First-principles data

Q: What does r2SCAN give for SrTi₃Ag₅ (space group I4/mmm) (remark: the magnetic order is undecided)?
A: The magnetic moment per formula unit is 0.00 μB.

Task: estimate the r2SCAN result for ZrSi29N40 (space group Pm).
Answer: magnetic moment per formula unit 0.00 μB

Q: What does HSE06 give for palladium metaarsenate (PdAs₂O₆) (space group P3̄1m)?
A: The net magnetic moment is 0.00 μB/formula unit.

Q: What does r2SCAN give for La3RuTl (space group P63/m)?
A: The net moment is 0.00 μB/formula unit.

Task: estimate the PBE result for Ba₂MgSi (space group P4/nmm).
Answer: total spin moment 0.00 μB per formula unit

Q: What does r2SCAN+U+rVV10 give for MnW₂I₈ (space group C2/m) (remark: the magnetic order is undecided)?
A: The total spin moment is 0.00 μB/formula unit.

Task: estimate the r2SCAN result for Hf₅Ta₃N₁₂ (space group I2₁3).
Answer: magnetic moment 0.00 μB per formula unit

Task: estimate the BLYP result for A15 Nb3Pb (space group Pm-3n).
Answer: magnetic moment 0.00 μB per formula unit

Q: What does r2SCAN+U give for GaV₂O₄ (space group C2/c)?
A: The total spin moment per formula unit is 0.00 μB.

Q: What does r2SCAN give for Ba₃Cu₂Al₂F₁₆ (space group P2₁)?
A: The magnetic moment is 0.00 μB per formula unit.

Task: estimate the r2SCAN result for Mn₆Ru₂C (space group I4/mmm).
Answer: net magnetic moment per formula unit 5.92 μB

Task: estimate the r2SCAN+rVV10 result for KBaFeS₄ (space group Pnma).
Answer: total spin moment 3.00 μB/formula unit

Q: What does r2SCAN+rVV10 give for Ba₂Mn₃Sb₂O₂ (space group I4/mmm)?
A: The magnetic moment is 0.00 μB per formula unit.

Q: What does r2SCAN give for Ni₂₀Be₃B₆ (space group Fm3̄m)?
A: The magnetic moment is 0.00 μB per formula unit.

Q: What does r2SCANh give for Zn₂SnGeN₄ (space group Pmn2₁)?
A: The total magnetic moment per formula unit is 0.00 μB.

Task: estimate the LDA (VWN) result for NpTe (space group Fm-3m) (remark: other calculations of this phase find no net moment).
Answer: net magnetic moment per formula unit 4.43 μB

Task: estimate the r2SCAN result for Ti₆CrMn₅ (space group Cmmm) (remark: doubtful; another spin order may be lower).
Answer: net magnetic moment per formula unit 6.89 μB

Q: What does HSEsol give for Gd₂Cu₂S₅ (space group P4₂/m) (remark: another spin order may be lower)?
A: The magnetic moment is 12.67 μB per formula unit.

Q: What does r2SCAN+U give for ScWO₃ (space group R3̄)?
A: The magnetic moment is 0.00 μB/formula unit.

Q: What does HSE06 give for orthorhombic Y2TiO5 (space group Pnma)?
A: The magnetic moment is 0.00 μB per formula unit.

Q: What does r2SCAN+rVV10 give for Ca₂CO₄ (space group Fddd)?
A: The total magnetic moment is 0.00 μB/formula unit.

Task: estimate the PBEsol result for cobalt monoboride (CoB) (space group Pnma).
Answer: magnetic moment per formula unit 0.00 μB

Task: estimate the r2SCAN result for LuNi2Ge2 (space group I4/mmm).
Answer: total magnetic moment 0.00 μB per formula unit

Q: What does r2SCAN give for ThMgNi₄ (space group F4̄3m)?
A: The magnetic moment is 0.00 μB per formula unit.

Q: What does PBE give for GaNb₄Se₈ (space group F4̄3m)?
A: The net moment is 0.00 μB/formula unit.

Task: estimate the HSE06 result for zinc sulphate (ZnSO₄) (space group F4̄3m).
Answer: net moment 0.00 μB/formula unit

Q: What does WC give for CuZn₅O₆ (space group P3m1)?
A: The net magnetic moment per formula unit is 0.00 μB.

Task: estimate the r2SCAN result for Zr₃AlC₄ (space group Pm3̄m).
Answer: magnetic moment 0.00 μB per formula unit

Q: What does r2SCAN give for Ru5Si3 (space group Pbam)?
A: The magnetic moment is 0.00 μB/formula unit.

Q: What does r2SCAN+rVV10 give for BaMoO₃Br₂ (space group P3m1)?
A: The net moment per formula unit is 0.00 μB.

Task: estimate the PBEsol result for K₂AlNbO₅ (space group P6̄m2).
Answer: total spin moment 0.00 μB per formula unit

Task: estimate the PBE result for LiMnO (space group I4/mmm).
Answer: total magnetic moment per formula unit 0.00 μB